Calculated properties

monoclinic titanium molybdenum silicide TiMoSi₄ (space group C2/m) by r2SCAN → ⟨d⟩ from the Ti site to its 10 NNs 2.650 Å
rutile vanadium(IV) oxide, at 2.5 gigapascals by PET-OMat-S (machine-learned potential) (remark: doubtful: it relaxed to a cell whose proportions differ from the given one's by over 8%) → lowest zone-centre optic mode frequency (negative when imaginary) 168.9 cm^-1
Sc2WFe3 (space group P63/mmc) by r2SCAN with spin–orbit coupling → orbital magnetic moment of scandium with spins along the a axis 0.001 Bohr magnetons, orbital magnetic moment of iron with spins along the a axis 0.059 Bohr magnetons
orthorhombic ordered InAs₀.₇₅P₀.₂₅ (space group Pmm2), phosphorus monovacancy by the study of a defect in DD-RSH-CAM (with r2SCAN+rVV10's lattice and size correction) → donor level below the CBM (DD-RSH-CAM) 0.01 eV, DD-RSH-CAM acceptor ionisation energy of the defect, measured from the valence band edge 0.69 eV, DD-RSH-CAM depth of the defect's deepest level from the nearer band edge 0.07 eV
Yb₂MnS₄ thiospinel by r2SCAN → Drude plasma energy ħΩ_p 0.94 eV, root-mean-square Fermi velocity 0.98 ×10⁵ m/s
AgPb3Br6Cl2 (space group C2/m) by r2SCAN+rVV10 → total DOS at the Fermi energy calculated with SOC 0.42 per eV per atom
rhombohedral titanium nitride Ti₃N₂ (space group R3̄c) by r2SCAN → electric field gradient (EFG) V_zz at titanium nuclei 3.82 ×10²¹ V/m², asymmetry parameter of the electric field gradient at Ti 0.79, size of the Ti NMR quadrupolar coupling C_Q 22.8 MHz, highest zero-field quadrupole resonance frequency of the Ti nuclei 4.55 MHz, electric field gradient (EFG) V_zz at nitrogen nuclei -0.39 ×10²¹ V/m², asymmetry parameter of the electric field gradient at N 0.00
monoclinic TmMo₂O₇F (space group P2/c) by r2SCAN → ΔE to next CB 0.00 eV, effective hole mass 2.4 m0, m*_DOS,h 5.1 m0, valence-band effective DOS at room temperature 2.9e+20 cm⁻³